Calculated properties

Within DFT-r2SCAN, Rb2O2H2SeCl4 (Cmc21) is found to have an electron Frohlich coupling of 5.92, a hole Frohlich coupling of 7.63 and a mean longitudinal polar phonon of 28 meV.
AgInTe₂ (I4̄2d) (temperature: 600, bands: hse06, carriers: electrons, doping: 19) was studied in r2SCAN's bands fitted to HSE06's (with spin-orbit coupling), where its band gap of the bands used, in HSE06 with spin-orbit coupling equals 0.79 eV.
Within DFT-r2SCAN, ruthenium-99 Mössbauer spectra of Al₂Ru₃Zr (P4/mmm) is found to have a mean isomer shift against Ru metal of -0.32 mm/s.
Within DFT-r2SCAN, CuGe₂O₆Zn (C2/c) is found to have an electron density of states mass of 6.8 m_e, an effective density of conduction states at 300 K of 4.5e+20 per cm³, a distance to the next conduction band of its spin of 0.74 eV, a hole mass of 5.9 m_e, a hole density of states mass of 7.7 m_e and an effective density of valence states at 300 K of 5.4e+20 per cm³.